CrAsO<sub>4</sub> (Imma, no. 74)
functional: r²SCAN+U
remark: without LO-TO splitting
highest-frequency Γ mode without LO–TO splitting: 951 1/cm

In<sub>5</sub>AlAs<sub>2</sub>Sb<sub>4</sub> (P3m1, no. 156), -2% biaxial strain in the (0001) plane
functional: DFT-r2SCAN
remark: without LO-TO splitting
highest-frequency Γ mode without LO–TO splitting: 346 1/cm

ZnHg<sub>4</sub>Te<sub>5</sub> (R3m, no. 160)
functional: DFT-PBEsol
remark: without LO-TO splitting
highest-frequency Γ mode without LO–TO splitting: 177 1/cm

Sr2OI2 (Ibam)
functional: r²SCAN+rVV10
remark: without LO-TO splitting
highest-frequency Γ mode without LO–TO splitting: 456 1/cm

Cr2Ga (I4/mmm)
functional: DFT-r2SCAN
remark: without LO-TO splitting
highest-frequency Γ mode without LO–TO splitting: 378 1/cm

Li2Ni3AsO8 (R-3)
functional: r²SCAN+U
remark: without LO-TO splitting
highest-frequency Γ mode without LO–TO splitting: 675 1/cm

SrB<sub>2</sub>ZrS<sub>3</sub>O<sub>3</sub> (P1, no. 1)
functional: DFT-PBEsol
remark: without LO-TO splitting
highest-frequency Γ mode without LO–TO splitting: 1222 1/cm

MoCo<sub>5</sub> (Cmmm, no. 65)
functional: MACE-MPA-0 (machine-learned potential)
remark: without LO-TO splitting
highest-frequency Γ mode without LO–TO splitting: 216 1/cm

YScO<sub>2</sub>Te (P2<sub>1</sub>/m, no. 11)
functional: DFT-r2SCAN
remark: without LO-TO splitting
highest-frequency Γ mode without LO–TO splitting: 546 1/cm

CdZn<sub>3</sub>SeTe<sub>3</sub> (Amm2, no. 38)
functional: DFT-r2SCAN
remark: without LO-TO splitting
highest-frequency Γ mode without LO–TO splitting: 176 1/cm

CsNaZrF<sub>6</sub> (P312, no. 149)
functional: PET-MAD-S 1.6 (machine-learned potential)
remark: without LO-TO splitting
highest-frequency Γ mode without LO–TO splitting: 562 1/cm

Ca<sub>2</sub>PtZn (Amm2, no. 38)
functional: PET-OMAD-S (machine-learned potential)
remark: without LO-TO splitting
highest-frequency Γ mode without LO–TO splitting: 212 1/cm

InYGa (P-62m, no. 189)
functional: PET-MAD-S 1.6 (machine-learned potential)
remark: without LO-TO splitting
highest-frequency Γ mode without LO–TO splitting: 170 1/cm

MgZrIrAl (F-43m)
functional: DFT-PBEsol
remark: without LO-TO splitting
highest-frequency Γ mode without LO–TO splitting: 337 1/cm

BaSb<sub>2</sub>F<sub>12</sub> (P-1, no. 2)
functional: r²SCAN+rVV10
remark: without LO-TO splitting
highest-frequency Γ mode without LO–TO splitting: 710 1/cm

BiZn<sub>2</sub>O<sub>2</sub>(PO<sub>4</sub>) (Pnma, no. 62)
functional: DFT-r2SCAN
remark: without LO-TO splitting
highest-frequency Γ mode without LO–TO splitting: 1127 1/cm

BiMoN3 (Cmcm), -2% biaxial strain in the (001) plane
functional: DFT-r2SCAN
remark: without LO-TO splitting
highest-frequency Γ mode without LO–TO splitting: 894 1/cm

pseudowollastonite-type BaGeO3 (C2/c)
functional: DFT-r2SCAN
remark: without LO-TO splitting
highest-frequency Γ mode without LO–TO splitting: 869 1/cm

InGa2TeSe2 (P3m1)
functional: MACE-MPA-0+D3(BJ) (machine-learned potential)
remark: without LO-TO splitting
highest-frequency Γ mode without LO–TO splitting: 270 1/cm

TbAsSe (Pnma, no. 62)
functional: DFT-r2SCAN
remark: without LO-TO splitting
highest-frequency Γ mode without LO–TO splitting: 202 1/cm

Ti<sub>2</sub>PdNi<sub>3</sub>Al<sub>2</sub> (P-4m2, no. 115)
functional: DFT-HSE06
remark: without LO-TO splitting
highest-frequency Γ mode without LO–TO splitting: 338 1/cm

Ba2HfS2Te2 (I4/mmm)
functional: SevenNet-l3i5 (machine-learned potential)
remark: without LO-TO splitting
highest-frequency Γ mode without LO–TO splitting: 273 1/cm

ScPS<sub>2</sub>Se<sub>2</sub> (P1, no. 1)
functional: DFT-r2SCAN
remark: without LO-TO splitting
highest-frequency Γ mode without LO–TO splitting: 569 1/cm

Cd<sub>3</sub>BeS<sub>3</sub>Te (P3m1, no. 156)
functional: PET-OMAD-S (machine-learned potential)
remark: without LO-TO splitting
highest-frequency Γ mode without LO–TO splitting: 587 1/cm

YBiO<sub>2</sub>I<sub>2</sub> (P4mm, no. 99), +1% biaxial strain in the (001) plane
functional: MACE-MPA-0+D3(BJ) (machine-learned potential)
remark: without LO-TO splitting
highest-frequency Γ mode without LO–TO splitting: 464 1/cm

Sc<sub>5</sub>RuPd<sub>4</sub> (P4/mmm, no. 123)
functional: DFT-HSE06
remark: without LO-TO splitting
highest-frequency Γ mode without LO–TO splitting: 312 1/cm

MoF<sub>4</sub> (P1, no. 1)
functional: r²SCAN+U+rVV10
remark: without LO-TO splitting
highest-frequency Γ mode without LO–TO splitting: 685 1/cm

HfCu<sub>2</sub> (P6/mmm, no. 191), +2.25% biaxial strain in the (0001) plane, other dimensions held
functional: DFT-PBEsol
remark: without LO-TO splitting
highest-frequency Γ mode without LO–TO splitting: 217 1/cm

RbTlAl<sub>2</sub>Br<sub>8</sub> (R-3, no. 148)
functional: r²SCAN+rVV10
remark: has imaginary modes; without LO-TO splitting
highest-frequency Γ mode without LO–TO splitting: 417 1/cm

ZnCdSi<sub>2</sub>As<sub>4</sub> (I-4, no. 82)
functional: PBEsol+D3
remark: without LO-TO splitting
highest-frequency Γ mode without LO–TO splitting: 405 1/cm

UHg<sub>2</sub> (P6/mmm, no. 191)
functional: DFT-r2SCAN
remark: doubtful; without LO-TO splitting
highest-frequency Γ mode without LO–TO splitting: 111 1/cm

PdCu<sub>4</sub>Sb (F-43m, no. 216), +1.12% shear strain between [001] and [110]
functional: PET-OMAD-S (machine-learned potential)
remark: without LO-TO splitting
highest-frequency Γ mode without LO–TO splitting: 329 1/cm